hexagonal NWZr₂ in P6₃/mmc by GGA-PBEsol -> unit cell volume 124.7 Å³, number of atoms in the cell 8
Ti3CH2 in R3m by r²SCAN -> cell volume (hexagonal axes, Z = 3) 180.9 Å³
tetragonal SSb₂Sr₄ in I4/mmm by HSE -> volume of the unit cell (14 atoms) 515.3 Å³
rhombohedral Cd₂HgS₅Zn₂ in R3m by PET-MAD-S 1.6 (machine-learned potential) -> volume of the unit cell (hexagonal axes) 693.2 Å³, number of formula units Z 3